We ran HSE06 on SrMnZnP (P4/nmm) and found that its density of electronic states g(E) within roughly 0.2 eV on either side of the Fermi level is 0.352 states/eV per atom, its spin polarization near E_F is -38.90 % and its maximum site-projected spin moment is 4.331 μB. When cobalt monoboride (CoB) (Pnma) (+1.6% biaxial strain in (001), no Poisson relaxation) is calculated with HISS, the density of electronic states g(E) within roughly 0.2 eV on either side of the Fermi level is 0.058 states/eV per atom, the energy relative to the unstrained structure is 9.072 meV atom⁻¹ and the mean in-plane stress (negative in compression) is 11.88 GPa. We ran PBEsol on AlAu₂Cu₂InTi₂ (P4̄m2) and found that its density of electronic states g(E) within roughly 0.2 eV on either side of the Fermi level is 0.519 states/eV per atom. We ran r2SCAN on an isolated sheet of PSe₂Ti₂ (bilayer, parallel stacking, Se over Se) and found that its density of electronic states g(E) within roughly 0.2 eV on either side of the Fermi level is 0.382 states/eV per atom. When Mn2Se3 (R-3c) is calculated with BEEF-vdW, the density of electronic states g(E) within roughly 0.2 eV on either side of the Fermi level is 0.616 states/eV per atom and the maximum site-projected spin moment is 2.778 μB. When Nb₆NiPt (Pm3̄) is calculated with LDA, the density of electronic states g(E) within roughly 0.2 eV on either side of the Fermi level is 1.178 states/eV per atom. We ran AM05 on Au₂CuSi (P4/mmm) and found that its density of electronic states g(E) within roughly 0.2 eV on either side of the Fermi level is 0.295 states/eV per atom and its Fermi-surface average of v_F is 9.262 10⁵ m/s. When CdCu3O4 (R3m) is calculated with PBEsol+U, the density of electronic states g(E) within roughly 0.2 eV on either side of the Fermi level is 0.866 states/eV per atom. We ran AM05 on A15 Cr₃Ge and found that its density of electronic states g(E) within roughly 0.2 eV on either side of the Fermi level is 0.745 states/eV per atom. When HfMn₄Zr (F4̄3m) (-0.5% uniaxial strain parallel to [110]) is calculated with HSE06, the density of electronic states g(E) within roughly 0.2 eV on either side of the Fermi level is 0.657 states/eV per atom, the spin polarization near E_F is -40.20 % and the maximum site-projected spin moment is 3.809 μB. We ran PBEsol on full-Heusler NbNi₂Sn and found that its density of electronic states g(E) within roughly 0.2 eV on either side of the Fermi level is 0.591 states/eV per atom, its Fermi-surface average of v_F is 3.977 10⁵ m/s, its modulus of rigidity (Hill average) is 42.60 GPa, its Young's modulus (Voigt–Reuss–Hill average) is 119.0 GPa, its stiffness matrix element C11 is 212.3 GPa and its stiffness matrix element C12 is 181.9 GPa. When C₅HfSi₂W₂ (P3m1) is calculated with r2SCAN, the density of electronic states g(E) within roughly 0.2 eV on either side of the Fermi level is 0.499 states/eV per atom. When Cu₃Pt₂Y (Imm2) is calculated with HSE06, the density of electronic states g(E) within roughly 0.2 eV on either side of the Fermi level is 0.188 states/eV per atom. When C₃TaTiV (Imm2) is calculated with r2SCAN, the density of electronic states g(E) within roughly 0.2 eV on either side of the Fermi level is 0.373 states/eV per atom. We ran PBEsol on HfN₂SiTi₄ (P6̄m2) and found that its density of electronic states g(E) within roughly 0.2 eV on either side of the Fermi level is 0.644 states/eV per atom. We ran r2SCAN on a (100) slab of Au₂GaSrZn (I4̄m2) (film thickness 12.9 Å) and found that its density of electronic states g(E) within roughly 0.2 eV on either side of the Fermi level is 0.432 states/eV per atom. We ran PBEsol on C₂Ge₇Sn (I4̄m2) and found that its density of electronic states g(E) within roughly 0.2 eV on either side of the Fermi level is 0.150 states/eV per atom. We ran AM05 on HfMnMo₂ (F4̄3m) and found that its density of electronic states g(E) within roughly 0.2 eV on either side of the Fermi level is 0.734 states/eV per atom and its Fermi-surface average of v_F is 4.146 10⁵ m/s. When Sc2HfInC (P4/mmm) (+0.5% uniaxial strain along [110]) is calculated with r2SCAN+rVV10, the density of electronic states g(E) within roughly 0.2 eV on either side of the Fermi level is 0.392 states/eV per atom. When UPS (P4/nmm) is measured, the ordered moment is 1.6 μB (ZrSiS type, for U). When UPS (P4/nmm) is calculated with PBEsol+D4, the density of electronic states g(E) within roughly 0.2 eV on either side of the Fermi level is 1.613 states/eV per atom, the spin polarization near E_F is 69.64 % and the maximum site-projected spin moment is 1.616 μB. When N₂VZn (R3̄m) (lattice fixed to that of MgVN₂) is calculated with r2SCAN, the density of electronic states g(E) within roughly 0.2 eV on either side of the Fermi level is 0.646 states/eV per atom, the Fermi-surface average of v_F is 2.720 10⁵ m/s, the free-carrier plasma energy averaged over all directions is 4.173 eV, the ω_p (basal plane) is 5.003 eV, the intraband plasma frequency ω_p (E ∥ c) is 1.479 eV and the directionally averaged resistivity–mean free path product is 8.790 10⁻¹⁶ Ω m². When AlCu₂Nb (P6₃/mmc) is calculated with LAK, the density of electronic states g(E) within roughly 0.2 eV on either side of the Fermi level is 0.289 states/eV per atom. When Pb₂Se₆Te (C2/m) is calculated with SOGGA, the density of electronic states g(E) within roughly 0.2 eV on either side of the Fermi level is 0.239 states/eV per atom. When VIr2Zn (P4/mmm) (+2% biaxial strain in the (001) plane) is calculated with r2SCAN, the density of electronic states g(E) within roughly 0.2 eV on either side of the Fermi level is 0.768 states/eV per atom, the Fermi-surface average of v_F is 4.538 10⁵ m/s and the mean in-plane stress (negative in compression) is 5.678 GPa.